Calculated properties

Q: What does DFT-PBEsol give for Ta4C3 in P63/mmc?
A: The unit cell volume (Z = 2) is 171.4 Å³.

Task: estimate the DFT-r2SCAN result for NaRhRuO4 in Pnma.
Answer: unit cell volume (Z = 4) 298.2 Å³

Q: What does DFT-r2SCAN give for WNb₂CN₂ in Amm2, #38?
A: The unit-cell volume (Z = 2) is 128.9 Å³ and the volume per atom is 10.74 Å³.

Q: What does SevenNet-l3i5+D3(BJ) (machine-learned potential) give for RbNa2Au3Bi2 in R-3m?
A: The unit cell volume (hexagonal axes) is 644.5 Å³ and the number of formula units Z is 3.

Task: estimate the DFT-PBEsol result for InB₄NAs₄ in R3m, #160.
Answer: cell volume V (hexagonal axes, 30 atoms) 421.1 Å³

Q: What does DFT-r2SCAN give for Li3ZrZn4 in I-42d?
A: The conventional cell volume (Z = 4) is 480.0 Å³.

Task: estimate the DFT-PBEsol result for AlSc₂GaN₄ in P2/m, #10.
Answer: unit cell volume 80.29 Å³, number of formula units Z 1 and volume per atom 10.04 Å³

Task: estimate the DFT-r2SCAN result for Cu3SeF2 in Immm.
Answer: cell volume (Z = 2) 163.5 Å³

Q: What does mBEEF give for Y2O2ClI in P4mm?
A: The conventional cell volume is 135.6 Å³ and the number of formula units Z is 1.

Task: estimate the N12 result for ZnHg₃Te₄ in Amm2, #38.
Answer: cell volume V 536.0 Å³ and number of formula units Z 2

Task: estimate the DFT-PBE result for chalcopyrite cadmium silicon arsenide.
Answer: unit cell volume (16 atoms) 395.4 Å³

Q: What does DFT-PBEsol give for ZrTiO₄ (zirconium titanate) in I4₁/a, #88?
A: The unit-cell volume is 255.1 Å³ and the number of atoms in the cell is 24.

Q: What does DFT-PBEsol give for InGaTe in P3m1, #156?
A: The cell volume V (3 atoms) is 78.74 Å³ and the volume per atom is 26.25 Å³.

Task: estimate the DFT (LDA) result for RhNiCu in I4mm, #107 (remark: doubtful).
Answer: unit cell volume 69.21 Å³ and number of atoms in the cell 6

Task: estimate the DFT-r2SCAN result for Sr₂AuO₂Cl in R-3m, #166.
Answer: unit cell volume (hexagonal axes, 18 atoms) 399.1 Å³ and volume per atom 22.17 Å³

Task: estimate the DFT-r2SCAN result for BaCoSi₂ in Pmmn, #59.
Answer: cell volume V (Z = 2) 161.8 Å³ and volume per atom 20.22 Å³

Task: estimate the rVV10 result for C₇H₄BrNS in P2₁, #4.
Answer: unit cell volume 345.7 Å³ and number of atoms in the cell 28

Task: estimate the DFT-PBEsol result for YIr₃C in Pm-3m, #221.
Answer: unit cell volume (5 atoms) 72.15 Å³ and volume per atom 14.43 Å³

Q: What does PET-OMat-S (machine-learned potential) give for CaPb₄Se₂S₃ in C2/m, #12?
A: The conventional cell volume is 553.0 Å³ and the number of atoms in the cell is 20.

Q: What does DFT-PBEsol give for BaFe₂HfO₆ in P4/mmm, #123?
A: The unit-cell volume is 105.6 Å³ and the number of atoms in the cell is 10.

Q: What does DFT-r2SCAN give for AgHg₂InSe₃S in Cm, #8?
A: The cell volume is 445.8 Å³ and the number of formula units Z is 2.

Q: What does DFT-r2SCAN give for Ti5TaOs4 in P4/mmm?
A: The cell volume is 151.5 Å³ and the number of atoms in the cell is 10.

Task: estimate the HISS result for Zr₂Ag₂In₃Sn in Fmmm, #69.
Answer: cell volume 661.7 Å³ and number of atoms in the cell 32

Task: estimate the r²SCANh result for Ag14In6Ga7RhO28 in P-3.
Answer: volume of the unit cell 732.5 Å³ and number of atoms in the cell 56

Task: estimate the DFT (LDA) result for AuBr in F-43m.
Answer: cell volume V 223.0 Å³, number of formula units Z 4 and volume per atom 27.88 Å³

Q: What does DFT-r2SCAN give for Ho₃ScO₆ in R-3, #148?
A: The unit cell volume (hexagonal axes) is 829.8 Å³ and the number of formula units Z is 6.

Task: estimate the EAM (force field) result for γ-TiAl in P4/mmm.
Answer: volume of the unit cell 33.46 Å³ and number of atoms in the cell 2

Q: What does PBE+D3 give for rutile SnO2 in P42/mnm?
A: The conventional cell volume (6 atoms) is 76.28 Å³.

Q: What does DFT-PBEsol give for CsCl-type RuTi?
A: The volume of the unit cell (2 atoms) is 28.28 Å³ and the volume per atom is 14.14 Å³.

Task: estimate the DFT-PBEsol result for AlNO4 in P3121.
Answer: unit cell volume (Z = 3) 176.8 Å³

Task: estimate the DFT (LDA) result for TiVW₂ in P4/mmm, #123.
Answer: unit-cell volume 57.80 Å³ and number of formula units Z 1

Q: What does DFT-HSE06 give for In₂SiF₆ in Fm-3m, #225?
A: The unit cell volume (Z = 4) is 641.9 Å³ and the volume per atom is 17.83 Å³.